Calculated properties

| Formula | Space group | Case | Theory | Remark | Result |
|---|---|---|---|---|---|
| C2 Co1 Ta4 | Cmcm, #63 | - | DFT (r2SCAN) | - | density ρ 14.49 g/cc; E_compound − E_competing phases 45 meV atom⁻¹; cohesive energy (E_coh) 7.95 eV atom⁻¹; DOS at the Fermi level 0.52 per eV per atom |
| Ge4 La1 Pt4 Y1 | P4mm, #99 | - | DFT (r2SCAN) | - | ε″ (interband, 0.5 eV) 54; ε″ (interband, 0.75 eV) 46; ε″ (interband, 1 eV) 30; ε″ (interband, 1.25 eV) 23; ε″ (interband, 1.5 eV) 18; ε″ (interband, 2 eV) 12 |
| Cu1 O3 Y1 | Pbcm, #57 | Cu(2p) photoemission peak, reference: copper, in space group 225 | DFT (r2SCAN) | - | initial-state shift 0.71 eV |
| (NH4)4(UO2)2(C2O4)3(SCN)2·2H2O | P-1, #2 | - | r2SCAN+rVV10 | - | distance to the convex hull 74 meV atom⁻¹; cohesive energy (E_coh) 4.79 eV atom⁻¹; density ρ 2.93 g/cc; heat of formation with spin-orbit effects included -1.100 eV atom⁻¹ |
| P4 Pd4 Sr3 | Pmmm, #47 | - | DFT (r2SCAN) | - | NN P–P separation 2.29 Å; nearest-neighbour Pd–P distance 2.40 Å; nearest-neighbour Sr–Pd distance 3.16 Å; nearest-neighbour Sr–P distance 3.19 Å |
| Al1 Fr1 Se2 | C2/c, #15 | - | r2SCAN+rVV10 | - | Vzz(Se) -14.0 ×10²¹ V/m²; Se quadrupolar asymmetry parameter ηQ 0.19 |
| Ag3 Hf1 Na1 S4 | P-43m, #215 | +3.38% shear strain between [001] and [110] | HSE12s | - | theoretical bandgap energy 2.48 eV |
| C3 N1 Ru4 Ti4 | I4mm, #107 | - | PBEsol+DMFT | - | max. long-lived d moment (PM state) 0.133 μ_B; largest equal-time local magnetic moment of any d shell 1.582 μ_B; mass enhancement m*/m 1.189 |
| Cl3 I4 Nb3 Te1 | P3m1, #156 | - | r2SCAN+rVV10 | - | shear modulus μ 14.6 GPa; E 36.6 GPa; ν 0.25; density ρ 5.25 g/cc; modulus of hydrostatic compression 20.6 GPa; AU 4.9 |
| Ba1 Ir1 O6 Sb1 | P312, #149 | - | hybrid DFT (HSE06) | - | mean atomic volume 15.5 Å³ per atom |
| Au1 Bi1 Ca1 | P63mc, #186 | - | ab initio molecular dynamics (r2SCAN, at a learned potential's melting point) | with its light atoms made heavier | mean atomic D_liq at the calculated Tm (ab initio MD) 1.0 10⁻⁵ cm²/s |
| Cu1 Na1 Se2 Te1 Ti1 | P21/m, #11 | - | DFT (r2SCAN) | - | DOS(EF) (with SOC) 0.18 per eV per atom |
| Se2 Sn1 | Fdd2, #43 | (131) slab | DFT (r2SCAN) | perhaps lowered by a distortion | E_surf 0.23 J/m^2 |
| P5 Si1 Ti2 V1 | C2/m, #12 | - | r2SCAN+rVV10 | - | total magnetic moment per atom 0.00 μB/atom |
| Ga1 Mo1 Ru2 | Fm-3m, #225 | - | DFT (r2SCAN) | - | bulk modulus B 261 GPa |
| SbPO4 | P21/m | holes | r2SCAN with spin–orbit coupling | - | Seebeck coefficient (1e+18 cm⁻³ doping, 300 K) 568 μV K⁻¹; Seebeck coefficient (1e+19 cm⁻³ doping, 300 K) 371 μV K⁻¹; Seebeck coefficient (1e+20 cm⁻³ doping, 300 K) 184 μV K⁻¹; Seebeck coefficient (1e+21 cm⁻³ doping, 300 K) 63 μV K⁻¹ |
| Zn3P2(101) with a NiGe(101) overlayer | - | - | r2SCAN+rVV10 | this method failed a lab check: work of separation | work of separation W_sep 1.53 J/m^2 |
| CdPdPt2O6 | Cmmm | - | DFT (r2SCAN) | - | stiffness coefficient c44 37.0 GPa; stiffness coefficient c55 55.5 GPa; stiffness coefficient c66 104 GPa |
| Ti2AgAl3 | Cmmm | - | DFT (LDA) | - | mean atomic volume 15.3 Å³ per atom |
| Y2H2SeS3 | Pm | -0.75% uniaxial strain along [010] | r2SCAN+D3(BJ) | - | lowest zone-center optical phonon frequency (negative if imaginary) 62.73 cm^-1 |
| Ca2 Cl8 Hg1 Pb1 | P2/m, #10 | - | r2SCAN+rVV10 shifted to the HSE06 gap | - | refractive index in the long-wavelength limit 1.85; electronic dielectric constant 3.43; refractive index n (λ = 589 nm) 1.90; long-wavelength birefringence 0.052; birefringence Δn at 589 nm 0.057; Abbe coefficient 27 |
| Al1 F5 Li2 | P4/mmm, #123 | - | DFT (PBEsol) | - | lowest zone-center optical phonon frequency (negative if imaginary) -266.0 cm^-1; average electronic part of the relative permittivity 1.874; mean long-wavelength refractive index 1.369; linear birefringence (e-ray index minus o-ray index) 0.028 |
| Ir2 Si1 Y1 | I41/amd, #141 | - | DFT (r2SCAN) | - | L* 77; CIE 1976 a* coordinate 1; b* -1; CIELAB chroma 2 |
| As2 Ba2 Sr1 | P-3m1, #164 | - | hybrid DFT (HSE06) | - | theoretical bandgap energy 0.90 eV |